Task: estimate the TASK result for SrB2Se4 [Cccm] (remark: doubtful).
Answer: hole mass (harmonic mean over directions) 0.634 m_e

Q: What does LDA give for triclinic C6H14P4O4Te2 [P-1, triclinic] (biaxially strained by +2.4% in the (001) plane)?
A: The hole mass (harmonic mean over directions) is 2.317 m_e.

Q: What does TASK give for RbSrCaO6I [R3] (remark: doubtful)?
A: The hole mass (harmonic mean over directions) is 3.672 m_e.

Q: What does HSE06+D3(BJ) give for C5H12Cl2N4OZn [P-1] (at 1.5 GPa) (remark: doubtful)?
A: The hole mass (harmonic mean over directions) is 4.364 m_e.

Q: What does r2SCAN give for rhombohedral CaSrO2 [R-3m, rhombohedral]?
A: The hole mass (harmonic mean over directions) is 0.881 m_e.

Task: estimate the HSE06 result for tetragonal Pb2ZnCaAs4 [I-4, tetragonal] (remark: doubtful: the gap is so narrow that the bands may be inverted).
Answer: hole mass (harmonic mean over directions) 0.085 m_e

Task: estimate the HSE06 result for AgCuIn2Se2S2 [P1].
Answer: hole mass (harmonic mean over directions) 0.349 m_e and energy of mixing from AgCuIn2Se4 and AgCuIn2S4 in the I-4 structure 2.710 meV/atom

Task: estimate the r2SCAN result for LaAuS3 [P21/m] (remark: doubtful).
Answer: hole mass (harmonic mean over directions) 1.481 m_e